Simulation summary

Ti3Al2 (space group C2/m) by r2SCAN => net moment 0.28 μB/atom
Rb₃Ce₂MnS₆ (rubidium cerium manganese sulfide) (space group C2/m, monoclinic) by r2SCAN+rVV10 => net moment 0.00 μB/atom
Li₃AmO₄ (lithium americium oxide) (space group I4/mmm, tetragonal) by r2SCAN => net moment 0.00 μB/atom
NiIrCu14 (space group Amm2) by r2SCAN => net moment 0.00 μB/atom
Mn₉Co₈NiAl₁₈ intermetallic (space group C2/m, monoclinic) by r2SCAN => net moment 0.63 μB/atom
C15 Co₂La by r2SCAN+rVV10 => net moment 0.51 μB/atom
TiTa₃P₆O₂₄ (space group P1, triclinic) by r2SCAN+U => net moment 0.03 μB/atom
Sc6CrIr5 (space group Immm), at 3 GPa by PBEsol => net moment 0.24 μB/atom
LiCaCu₂Cl₆ (lithium calcium copper chloride) (space group P1̄, triclinic) by r2SCAN+U => net moment 0.10 μB/atom
Tb2MgNi2 (space group P4/mbm) by r2SCAN+rVV10 (remark: 4f moments left out) => net moment 0.00 μB/atom
SnSeS (space group P21/c) by r2SCAN+rVV10 => net moment 0.00 μB/atom
TaHg₂BiO₃F₃ (space group Pc, monoclinic) by r2SCAN+rVV10 => net moment 0.00 μB/atom
TiNi3Zn2 (space group P-3m1) by r2SCAN => net moment 0.01 μB/atom
Nb₃Fe₂Cu intermetallic (space group P4/mmm, tetragonal), cell parameters taken from Hf₃Fe₂Cu by LDA => net moment 0.28 μB/atom
GdAg2 (space group I4/mmm), (110) surface, 13.0 Å film by PBEsol => net moment 2.38 μB/atom
Cu₂MnI₄ (copper manganese iodide) (space group Fmm2, orthorhombic), cell parameters taken from Cu₂CoI₄ by HSE06 => net moment 0.00 μB/atom
α-Fe2O3 (space group R-3c) by PBEsol+SOC => net moment 1.44 μB/atom; vs experimental value: saturation moment per atom = 0.002 μB (α (hematite), in a saturating field, along perpendicular to [111], weak ferromagnetic moment of canted antiferromagnet)
Al₂BeSiN₄ (space group Pc, monoclinic) by r2SCAN+rVV10 => net moment 0.00 μB/atom
FeCoAlSi (iron cobalt aluminum silicide) (space group Pmmm, orthorhombic) by r2SCAN => net moment 0.04 μB/atom
Cd31TeSe24S8 (space group Cm) by HSEsol => net moment 0.00 μB/atom
CoPt₆In intermetallic (space group P4/mmm, tetragonal), ε_biax = -0.5% in the (001) plane by PBEsol (remark: not the ground state) => net moment 0.40 μB/atom
In2VTe4 (space group P-3m1) by r2SCAN+rVV10 => net moment 0.00 μB/atom
Tm₆CoBi₂ intermetallic (space group P6̄2m, hexagonal) by r2SCAN (remark: 4f moments left out) => net moment 0.35 μB/atom
Ba₆InGe₂ (barium indium germanide) (space group Immm, orthorhombic) by r2SCAN => net moment 0.22 μB/atom
In₃ScFe₃MnO₁₂ (space group Pmma, orthorhombic) by r2SCAN+U+rVV10 => net moment 0.00 μB/atom
MgAgGa₃Sb₄ (magnesium silver gallium antimonide) (space group P4̄3m, cubic) by r2SCAN+rVV10 => net moment 0.00 μB/atom
VCu₅ intermetallic (space group Cmmm, orthorhombic) by LDA => net moment 0.35 μB/atom
Mg₃MnN₃ (magnesium manganese nitride) (space group P6₃/mmc, hexagonal) by r2SCAN => net moment 0.00 μB/atom
Fe3CoGa (space group R-3m) by r2SCAN => net moment 1.84 μB/atom
PbMn₂Cl₆ (lead manganese chloride) (space group P3̄1m, trigonal), uniaxially strained by +1% along [0001] by LDA => net moment 1.11 μB/atom
FePd₂Cu₂ intermetallic (space group C2/m, monoclinic) by r2SCAN => net moment 0.72 μB/atom
bismuth disulfide (space group P2₁/c, monoclinic) by r2SCAN+rVV10 => net moment 0.00 μB/atom